{"formula": "WMoSe2S2", "sg": "P3m1", "xc": "r2SCAN+rVV10", "vibrational contribution to the free energy at 50 K [meV per atom]": 45, "vibrational contribution to the free energy at 100 K [meV per atom]": 43, "vibrational contribution to the free energy at 200 K [meV per atom]": 30, "vibrational contribution to the free energy at 298 K [meV per atom]": 8, "vibrational contribution to the free energy at 600 K [meV per atom]": -100, "vibrational contribution to the free energy at 1000 K [meV per atom]": -301}
{"formula": "NaLiSn2Cl6", "sg": "R3", "xc": "DFT (PBEsol)", "bulk modulus B_0 [GPa]": 16}
{"formula": "NaLiRhF5", "sg": "C2/c", "xc": "r2SCAN shifted to the HSE06 gap", "direct optical absorption onset E_onset at 1 μm⁻¹ [eV]": 4.23, "calculated onset–gap separation (E_onset − E_gap) [eV]": 0.54, "direct optical absorption onset E_onset at 10 μm⁻¹ [eV]": 4.31, "589 nm absorption coefficient due to k-conserving transitions [per μm]": 0.00, "limiting efficiency of a 0.5-micrometre-thick solar cell based on the direct absorption spectrum [%]": 0.1}
{"formula": "HfSn(PO4)2", "sg": "C2/m", "xc": "r2SCAN meta-GGA", "C11 [GPa]": 98.1, "C12 [GPa]": 53.4, "C13 [GPa]": 36.6, "C22 [GPa]": 202, "C23 [GPa]": 59.8, "C33 [GPa]": 109}